DFT results

| Formula | Symmetry | Functional | Result |
|---|---|---|---|
| orthorhombic GdFe2AsN | Cmcm | r²SCAN | electron occupation of the 5d subshell per gadolinium atom 1.8; normalized first moment of the occupied Gd 5d projected density of states about E_F -3.62 eV; electron occupation of the 4f subshell per gadolinium atom 7.1; normalized first moment of the occupied Gd 4f projected density of states about E_F -5.59 eV; electron occupation of the 3d subshell per iron atom 6.6; normalized first moment of the occupied Fe 3d projected density of states about E_F -3.25 eV |
| tetragonal CrSb2F | I4/mmm | r²SCAN | electron occupation of the 3d subshell per chromium atom 4.9; normalized first moment of the occupied Cr 3d projected density of states about E_F -1.89 eV; electron occupation of the 5s subshell per antimony atom 1.7; normalized first moment of the occupied Sb 5s projected density of states about E_F -9.11 eV; electron occupation of the 5p subshell per antimony atom 3.0; normalized first moment of the occupied Sb 5p projected density of states about E_F -3.06 eV |
| tetragonal La2RuIr3Ga4 | P-4m2 | r²SCAN | electron occupation of the 5d subshell per lanthanum atom 2.0; normalized first moment of the occupied La 5d projected density of states about E_F -2.86 eV; electron occupation of the 4f subshell per lanthanum atom 0.2; normalized first moment of the occupied La 4f projected density of states about E_F -1.81 eV; electron occupation of the 4d subshell per ruthenium atom 7.5; normalized first moment of the occupied Ru 4d projected density of states about E_F -1.73 eV |
| orthorhombic Ba3Cu3Sc3InO12 | I222 | r2SCAN+U | electron occupation of the 5s subshell per indium atom 0.5; In 5s-band center vs. VBM (occupied states) -5.14 eV; electron occupation of the 5p subshell per indium atom 0.8; In 5p-band center vs. VBM (occupied states) -3.49 eV; electron occupation of the 2p subshell per oxygen atom 5.1; O 2p-band center vs. VBM (occupied states) -2.33 eV |
| cubic Ti2IrPd | Fm-3m | r²SCAN | electron occupation of the 3d subshell per titanium atom 2.8; normalized first moment of the occupied Ti 3d projected density of states about E_F -2.69 eV; electron occupation of the 5d subshell per iridium atom 8.0; normalized first moment of the occupied Ir 5d projected density of states about E_F -3.80 eV; electron occupation of the 4d subshell per palladium atom 9.2; normalized first moment of the occupied Pd 4d projected density of states about E_F -4.11 eV |
| CrPS | P213 | r²SCAN | electron occupation of the 3d subshell per chromium atom 4.8; Cr 3d-band center vs. VBM (occupied states) -1.77 eV; electron occupation of the 3p subshell per phosphorus atom 3.6; P 3p-band center vs. VBM (occupied states) -2.65 eV; electron occupation of the 3p subshell per sulfur atom 4.5; S 3p-band center vs. VBM (occupied states) -3.83 eV |
| Ba6ON2F3 | C2/m | r²SCAN | electron occupation of the 2p subshell per fluorine atom 5.7; normalized first moment of the occupied F 2p projected density of states about E_F -7.43 eV |
| C12H10Br2Te | I41 | r2SCAN+rVV10 | electron occupation of the 2p subshell per carbon atom 3.1; electron occupation of the 1s subshell per hydrogen atom 0.7; H 1s-band center vs. VBM (occupied states) -5.20 eV; electron occupation of the 5s subshell per tellurium atom 1.8; Te 5s-band center vs. VBM (occupied states) -10.68 eV; electron occupation of the 5p subshell per tellurium atom 3.1 |
| Cs2ThBrCl5 | I4mm | r2SCAN+rVV10 | electron occupation of the 5p subshell per cesium atom 6.0; Cs 5p-band center vs. VBM (occupied states) -6.18 eV; electron occupation of the 6d subshell per thorium atom 2.1; electron occupation of the 5f subshell per thorium atom 0.7; Th 5f-band center vs. VBM (occupied states) -0.86 eV; electron occupation of the 4p subshell per bromine atom 5.5 |
| orthorhombic AgAu2 | Immm | r²SCAN | electron occupation of the 4d subshell per silver atom 9.9; normalized first moment of the occupied Ag 4d projected density of states about E_F -4.59 eV; electron occupation of the 5d subshell per gold atom 9.8; normalized first moment of the occupied Au 5d projected density of states about E_F -4.26 eV |
| TiPt2Zn3 | C2/m | r²SCAN | electron occupation of the 3d subshell per titanium atom 3.0; normalized first moment of the occupied Ti 3d projected density of states about E_F -2.67 eV; electron occupation of the 5d subshell per platinum atom 9.1; normalized first moment of the occupied Pt 5d projected density of states about E_F -4.07 eV; electron occupation of the 3d subshell per zinc atom 10; normalized first moment of the occupied Zn 3d projected density of states about E_F -7.88 eV |
| monoclinic Ag3PuI2F6 | C2/m | r2SCAN+U | electron occupation of the 4d subshell per silver atom 9.9; Ag 4d-band center vs. VBM (occupied states) -2.34 eV; electron occupation of the 6d subshell per plutonium atom 1.2; Pu 6d-band center vs. VBM (occupied states) -5.40 eV; electron occupation of the 5f subshell per plutonium atom 4.5; Pu 5f-band center vs. VBM (occupied states) -3.67 eV |